Na2Te (Fm-3m)
functional: r2SCAN, corrected for spin-orbit coupling
ΔE_f: -1.12 eV/atom
measured: formation enthalpy = -349.4 kJ/mol (298 K)

monoclinic TiO(001)/cubic BeSe(110)
functional: r2SCAN+rVV10
remark: this method failed a lab check: work of separation
work of separation per unit area: 1.19 J/m²

orthorhombic Sr3Pt2Sn3 (Cmcm)
functional: DFT (r2SCAN)
⟨q_Bader⟩(Sr): 1.36 e
⟨q_Bader⟩(Pt): -1.53 e
⟨q_Bader⟩(Sn): -0.34 e

monoclinic Na4MgSi2Se6 (C2)
functional: hybrid DFT (HSE06)
high-frequency dielectric constant ε_∞: 4.68
refr. index: 2.16
birefringence: 0.123
sub-bandgap reflectance: 0.135
electronic contribution to the polarizability: 40.3 Å³ per formula unit

rhombohedral La2CoAlO6 (R-3), at 300 K
functional: r2SCAN+U
a-axis lattice thermal conductivity of a single 100 nm grain: 4.3 W/m·K
lattice thermal conductivity κ_L of an individual 100 nm crystallite along the b axis: 4.3 W/m·K
c-axis κ_ph within one 100 nm crystallite: 5.7 W/m·K

orthorhombic Ba4MgHf3O11 (Pmmm)
functional: DFT (r2SCAN)
shear modulus G: 80 GPa
modulus of elasticity: 204 GPa

rhombohedral Na8SF6 (R-3)
functional: hybrid DFT (HSE06)
computed minimum direct band gap: 4.260 eV

Zn2Ga5Sn (Immm)
functional: DFT (r2SCAN)
imaginary part of the interband dielectric function at 3 eV: 7.9
imaginary part of the interband dielectric function at 5 eV: 1.8